DFT results

r²SCAN run on K4PaPu3O12 in I4/mmm finished: energy above the convex hull = 40 meV per atom, cohesive energy (E_coh) = 5.59 eV per atom, ρ_calc = 6.89 g cm⁻³, heat of formation with spin-orbit effects included = -2.959 eV per atom
r²SCAN run on BaPdAuIn in R3m finished: atomic volume = 26.9 A^3/atom
r²SCAN run on amorphous N52Si48 at 2.627 g/cm³ (remark: a learned potential made the glass) finished: static k value = 9.714
HSE06 + SOC run on ThRh₂ in #194, hole carriers finished: maximum S²σ/τ at room temperature = 2.7 ×10¹⁰ W/(m K² s), maximum S²σ/τ at 600 K = 6.5 ×10¹⁰ W/(m K² s), maximum S²σ/τ at 900 K = 8.9 ×10¹⁰ W/(m K² s)
r²SCAN with HSE06 band edges run on Nb₂MoO₈ in #1, Fe incorporated on the Nb sublattice, site at 0.37 0.13 0.26, multiplicity 1, Wyckoff letter a finished: ZPL (e⁻ capture at q = 0) = 1.97 eV, Franck-Condon shift d_FC for capture of an electron by a center of charge 0 = 0.88 eV, mean phonon energy E_ph for capture of an electron by the 0 charge state = 81 meV, lower-bound estimate of the Huang–Rhys parameter S for electron trapping in charge state 0 = 10.9, classical barrier for electron capture by multiphonon emission at a center of charge 0 = 0.34 eV, emission maximum assuming radiative electron capture by a center of charge 0 = 1.09 eV
HSE run on Ba₃ZnTe₂O₉ in #164 finished: calculated band gap = 0.00 eV
r²SCAN run on Au₂Sn in #139 finished: electric field gradient V_zz at Sn = -20.3 ×10²¹ V/m², Sn quadrupolar asymmetry parameter η_Q = 0.00
r²SCAN + SOC run on Pd5Cu in C2/m finished: m_orb(Cu) for M ∥ b = 0.003 Bohr magnetons
HSE run on CoIn₂SiO₆ in #146, using the CoIn₂GeO₆ cell parameters finished: calculated band gap = 2.95 eV
r²SCAN+rVV10 run on Ta₆CN₂ in #60 finished: atomic volume = 13.3 A^3/atom
r²SCAN run on Au₃InSn₂ in #139, 119Sn nuclear gamma resonance (NGR) spectrum finished: δ(Sn) relative to CaSnO₃ or SnO₂ = 2.40 mm/s, quadrupole splitting ΔE_Q of Sn = 0.11 mm/s, electric field gradient V_zz at Sn = -1.36 ×10²¹ V/m², Sn quadrupolar asymmetry parameter η_Q = 0.00
r²SCAN with HSE06 band edges run on LiNbO3-type zinc metagermanate in #161, missing Zn atom, under the most favorable growth conditions for the defect finished: formation energy for E_F in the middle of the band gap = 2.61 eV
r²SCAN+rVV10 run on PuSe₂Cl₄ in #2 finished: atomic volume = 30.4 A^3/atom
r²SCAN run on CdZn₃S₄ in #215, (210)-oriented surface, outermost layer half a plane of Zn, subsurface S, Zn (out of CdZn) and S, from the bulk band edges finished: surface electron affinity (EA) = 3.74 eV
r²SCAN+rVV10 run on (NH₄)₃KCu₂Cl₈·4H₂O in #81 finished: formation energy from the elements = -0.92 eV per atom
r²SCAN run on Nd₄PdGa₆Al₆ in #229 finished: modulus of elasticity in shear = 62 GPa, modulus of elasticity = 148 GPa